At the r²SCAN+rVV10 level, PmAcS3 (Pnma) shows a shortest Pm–S distance of 2.84 Å and a shortest Ac–S distance of 2.96 Å.

According to r²SCAN, orthorhombic CaYAuS₃ (Cmcm) has a shortest Au–S distance of 2.45 Å, a shortest Y–S distance of 2.77 Å and a shortest Ca–S distance of 2.84 Å.

At the r²SCAN+U level, monoclinic Na₂MgMoO₄ (P2/m) shows a shortest Mo–O distance of 2.00 Å, a shortest Mg–O distance of 2.10 Å and a shortest Na–O distance of 2.33 Å.

At the r²SCAN+rVV10 level, LiHgO (C2/m) shows a shortest Li–O distance of 1.89 Å and a shortest Hg–O distance of 2.08 Å.

At the r²SCAN level, V6PtGa5 (Immm) shows a shortest Pt–Ga distance of 2.59 Å, a V–V nearest-neighbor distance of 2.65 Å and a shortest V–Ga distance of 2.66 Å.

According to r²SCAN+rVV10, tetragonal Na₂FeSnS₄ (I4̄) has a shortest Fe–S distance of 2.30 Å, a shortest Sn–S distance of 2.42 Å and a shortest Na–S distance of 2.76 Å.

At the r²SCAN+rVV10 level, monoclinic NH₄H₂PO₃ (P2₁/c) shows a shortest H–O distance of 1.00 Å, a shortest N–H distance of 1.03 Å, a shortest H–P distance of 1.40 Å and a shortest P–O distance of 1.51 Å.

At the r²SCAN+rVV10 level, Rb(NH3)2Se (C2/c) shows a shortest N–H distance of 1.02 Å, a shortest H–Se distance of 2.65 Å and a shortest Rb–N distance of 3.08 Å.

At the r²SCAN level, tetragonal Y₂Rh₅InSi₂ (P4/mbm) shows a shortest Rh–Si distance of 2.39 Å, a shortest Y–Si distance of 2.80 Å and a shortest Rh–In distance of 2.84 Å.

At the r²SCAN level, hexagonal Na3P (P63/mmc) shows a shortest Na–P distance of 2.85 Å.

According to r²SCAN, Nb4MnRu5 (C2/m) has a shortest Nb–Ru distance of 2.58 Å, a shortest Mn–Ru distance of 2.67 Å and a shortest Nb–Mn distance of 2.67 Å.

At the r²SCAN level, monoclinic Sr₅In (C2/m) shows a shortest Sr–In distance of 3.46 Å and a Sr–Sr nearest-neighbor distance of 3.97 Å.

At the r²SCAN level, cubic CrRh₃Se₄ (P4̄3m) shows a shortest Cr–Se distance of 2.38 Å and a shortest Rh–Se distance of 2.41 Å.

At the r²SCAN+rVV10 level, monoclinic C₄H₁₄MgN₂O₁₀P₂ (P2₁) shows a shortest Mg–O distance of 2.03 Å.

According to r²SCAN, Sc6InSn (P4/mmm) has a shortest Sc–In distance of 3.19 Å, a Sc–Sc nearest-neighbor distance of 3.19 Å and a shortest Sc–Sn distance of 3.20 Å.

According to r²SCAN, orthorhombic Ca₁₁Zn₄In₉ (Cmmm) has a shortest Ca–Zn distance of 2.99 Å, a shortest Zn–In distance of 3.00 Å and a shortest Ca–In distance of 3.27 Å.

At the r²SCAN+rVV10 level, triclinic C₄H₈AsOPS₂ (P1̄) shows a shortest C–H distance of 1.09 Å, a shortest P–O distance of 1.50 Å, a shortest C–S distance of 1.83 Å and a shortest As–S distance of 2.25 Å.

According to r²SCAN, LuAuGe (P63mc) has a shortest Au–Ge distance of 2.62 Å and a shortest Lu–Au distance of 2.92 Å.

At the r²SCAN level, SrSc2(SeO3)4 (P-1) shows a shortest Se–O distance of 1.68 Å, a shortest Sc–O distance of 2.05 Å and a shortest Sr–O distance of 2.54 Å.

According to r²SCAN, monoclinic SrPd₃Sb₂ (C2/m) has a shortest Pd–Sb distance of 2.60 Å, a shortest Sr–Pd distance of 3.27 Å and a shortest Sr–Sb distance of 3.32 Å.

At the r²SCAN+rVV10 level, TlGaOSe (Pca21) shows a shortest Ga–O distance of 1.89 Å, a shortest Ga–Se distance of 2.30 Å and a shortest Tl–Se distance of 2.98 Å.

At the r²SCAN level, La2CuSi (P21/m) shows a shortest Cu–Si distance of 2.46 Å and a shortest La–Cu distance of 3.06 Å.

At the r²SCAN level, monoclinic FePd₆Cu₃ (P2₁/m) shows a shortest Fe–Pd distance of 2.51 Å, a shortest Pd–Cu distance of 2.55 Å and a Pd–Pd nearest-neighbor distance of 2.69 Å.

At the r²SCAN level, orthorhombic ScMgAg (Pnma) shows a shortest Mg–Ag distance of 2.74 Å and a shortest Sc–Ag distance of 2.90 Å.